r²SCAN, of the electrons alone, at long wavelengths run on NaBe4P3 (R-3m) finished: birefringence δ = 0.286, refractive index = 2.757
r²SCAN, of the electrons alone, at long wavelengths run on KBOF2 (P21/c) finished: birefringence δ = 0.010, refractive index = 1.424
r²SCAN, of the electrons alone, at long wavelengths run on LiTl2IrCl6 (P-3m1) finished: birefringence δ = 0.115, refractive index = 2.006
r²SCAN, of the electrons alone, at long wavelengths run on CsICl (I4/mmm) finished: birefringence δ = 0.605, refractive index = 1.803
r²SCAN, of the electrons alone run on Cs6O2Te (P31m) finished: birefringence δ = 0.023, refractive index = 1.914
r²SCAN, of the electrons alone, at long wavelengths run on LaBi3S6 (P2_1/m) finished: birefringence δ = 0.391, refractive index = 3.191
r²SCAN, of the electrons alone, at long wavelengths run on KIBrCl (C2/m) finished: birefringence δ = 0.897, refractive index = 1.929
r²SCAN, of the electrons alone, at long wavelengths run on MoTe4Br (P-1) finished: birefringence δ = 0.592, refractive index = 3.202
HSE06, of the electrons alone, at long wavelengths run on Li3(CN2)(OCN) (P3m1) finished: birefringence δ = 0.307, refractive index = 1.561
r²SCAN, of the electrons alone run on As2O (Pmn2_1) finished: birefringence δ = 0.467, refractive index = 3.413
r²SCAN, of the electrons alone, at long wavelengths run on macedonite (PbTiO3) finished: birefringence δ = 0.084, refractive index = 2.520; vs experiment: refractive index = 2.668 (ceramic, at 633 nm)
r²SCAN, of the electrons alone, at long wavelengths run on LiSCN (C2/m) finished: birefringence δ = 0.435, refractive index = 1.757
r²SCAN, of the electrons alone, at long wavelengths run on Rb2MgGeCl6 (R-3) finished: birefringence δ = 0.007, refractive index = 1.803
r²SCAN, of the electrons alone, at long wavelengths run on YB3O6 (C2/c) finished: birefringence δ = 0.081, refractive index = 1.773
r²SCAN, of the electrons alone run on Ga2O3 (Cmc2_1) finished: birefringence δ = 0.056, refractive index = 1.744; vs experiment: Ga2O3 (β, C2/m): refractive index = 1.9 (approximate, near infrared)
r²SCAN, of the electrons alone, at long wavelengths run on NaSr2IO6 (R-3) finished: birefringence δ = 0.004, refractive index = 1.788
r²SCAN, of the electrons alone, at long wavelengths run on LiCuO2 (P2_1/c) finished: birefringence δ = 0.901, refractive index = 3.286
r²SCAN, of the electrons alone run on KTl2BiCl6 (R-3) finished: birefringence δ = 0.030, refractive index = 1.820
r²SCAN, of the electrons alone, at long wavelengths run on TlPt2S3 (P-3m1) finished: birefringence δ = 0.389
HSE06, of the electrons alone, at long wavelengths run on CuZnP (F-43m) finished: birefringence δ = 0.000, refractive index = 3.870
r²SCAN, of the electrons alone run on TeS (P3_221) finished: birefringence δ = 0.645, refractive index = 3.210
HSE06, of the electrons alone, at long wavelengths run on CsAuO2 (Cmcm) finished: birefringence δ = 0.565, refractive index = 1.779
r²SCAN, of the electrons alone, at long wavelengths run on RbIBrCl (Pnma) finished: birefringence δ = 0.537, refractive index = 1.938
r²SCAN, of the electrons alone, at long wavelengths run on Ag2AlBSe4 (I-4) finished: birefringence δ = 0.094, refractive index = 2.656
r²SCAN, of the electrons alone, at long wavelengths run on Bi2O2(TeO3) (Aem2) finished: birefringence δ = 0.065, refractive index = 2.271; vs experiment: refractive index = 2.36 (smirnite, at 589 nm, middle principal value)
r²SCAN, of the electrons alone, at long wavelengths run on Cs2AsCl5 (I4mm) finished: birefringence δ = 0.138, refractive index = 1.703
r²SCAN, of the electrons alone run on TlCuHfSe3 (Cmcm) finished: birefringence δ = 0.469, refractive index = 3.293
r²SCAN, of the electrons alone run on ZrCl4 (Cmmm) finished: birefringence δ = 0.237, refractive index = 1.822
r²SCAN, of the electrons alone run on AgC2N3 (Cmcm) finished: birefringence δ = 0.683, refractive index = 1.964
HSE06, of the electrons alone, at long wavelengths run on NaLaO(OH)2 (Fmmm) finished: birefringence δ = 0.127, refractive index = 1.664
r²SCAN, of the electrons alone, at long wavelengths run on beta-TeO2 finished: birefringence δ = 0.312, refractive index = 2.199; vs experiment: size of the birefringence = 0.35 (tellurite, single crystal, at 671 nm), refractive index = 2.18 (tellurite, orthorhombic, at 671 nm)
r²SCAN, of the electrons alone, at long wavelengths run on AgCu2VTe4 (P-42m) finished: birefringence δ = 0.189, refractive index = 3.140